Compound & Symmetry & Case & Theory & Result \\
\hline
Pt2Ag3 & I4/mmm, no. 139 & cell parameters taken from Pt2Pd3 & MACE-MPA-0 (machine-learned potential) & elastic tensor component C44 92.52 GPa; VRH Poisson's ratio 0.366; vL (polycrystal) 4.466 km/s; polycrystalline transverse sound velocity 2.050 km/s; Debye temperature from elastic constants 276.1 K \\
In7P5Sb2 & R3m, no. 160 & - & SevenNet-0 (machine-learned potential) & elastic tensor component C44 11.52 GPa; VRH Poisson's ratio 0.340; empirically predicted hardness HV 2.360 GPa; vL (polycrystal) 3.627 km/s; polycrystalline transverse sound velocity 1.786 km/s; Debye temperature from elastic constants 194.1 K \\
Mg4Ag3Ge & R-3m, no. 166 & - & PET-MAD-S 1.6 (machine-learned potential) & elastic tensor component C44 20.52 GPa; VRH Poisson's ratio 0.342; vL (polycrystal) 4.065 km/s; polycrystalline transverse sound velocity 1.992 km/s; Debye temperature from elastic constants 254.0 K \\
Ti2NiAu & P4mm, no. 99 & - & MACE-MPA-0 (machine-learned potential) & elastic tensor component C44 85.17 GPa; VRH Poisson's ratio 0.314; vL (polycrystal) 4.897 km/s; polycrystalline transverse sound velocity 2.553 km/s; Debye temperature from elastic constants 342.8 K \\
CdZn7S5Se3 & P3m1, no. 156 & - & Stillinger-Weber (force field) & elastic tensor component C44 33.53 GPa; VRH Poisson's ratio 0.311; vL (polycrystal) 5.206 km/s; polycrystalline transverse sound velocity 2.725 km/s; Debye temperature from elastic constants 325.9 K \\
Cd3ZnSe2Te2 & R3m, no. 160 & - & PET-OMat-S (machine-learned potential) & elastic tensor component C44 13.39 GPa; VRH Poisson's ratio 0.331; vL (polycrystal) 3.362 km/s; polycrystalline transverse sound velocity 1.692 km/s; Debye temperature from elastic constants 179.1 K \\
kesterite Cu2ZnSiS4 & I-4, no. 82 & - & PET-MAD-S 1.6 (machine-learned potential) & elastic tensor component C44 46.09 GPa; VRH Poisson's ratio 0.319; vL (polycrystal) 5.539 km/s; polycrystalline transverse sound velocity 2.857 km/s; Debye temperature from elastic constants 363.9 K \\
MoPtS3Te & P3m1, no. 156 & - & rVV10 & elastic tensor component C44 12.45 GPa; VRH Poisson's ratio 0.270 \\